Computed values

- K$_2$AgYI$_6$ (potassium silver yttrium iodide) [R3, rhombohedral]: r2SCAN (remark: without LO-TO splitting) highest zone-center phonon frequency 153 cm⁻¹
- TaNiSe$_5$ (tantalum nickel selenide) [Cmcm, orthorhombic]: r2SCAN+rVV10 bulk modulus 42 GPa
- AgCd$_2$GaS$_4$ (silver cadmium gallium sulfide) [I$\bar{4}$2m, tetragonal], missing cadmium atom ($\mathrm{v_{Cd}}$): HSE06 (remark: further charges may be stable) transition level above valence band (+2/0) 0.52 eV, transition level below conduction band (+2/0) 1.58 eV, transition level above valence band (0/-2) 0.85 eV, transition level below conduction band (0/-2) 1.25 eV
- orthorhombic tungsten telluride: r2SCAN+rVV10 volume 26.4 Å³ per atom
- Bi2FeGaO6 [P1]: HSE06 free path beyond which half of the heat is carried at 300 K by the Boltzmann equation in HSE06 17.8 nm, share of the heat-carrying phonons' scattering that is by four-phonon collisions at 300 K by the Boltzmann equation in HSE06 21.7 %
- Pd4Ag3Au4 [Immm]: r2SCAN reflectance (450 nm) 54 %, reflectance (550 nm) 55 %, reflectance (633 nm) 58 %, reflectance (650 nm) 59 %
- LiLa$_2$CrO$_6$ (lithium lanthanum chromium oxide) [P$\bar{1}$, triclinic]: r2SCAN+U hole mass (at 4° from [110]) 8.8 m_e, hole mass (at 5° from [1−10]) 28 m_e
- a-Si–Sr–Mg–O (22.2 at.% Si, 10.1 at.% Sr, 6.6 at.% Mg and 61.1 at.% O): r2SCAN (remark: a learned potential made the glass) formation energy -3.047 eV/atom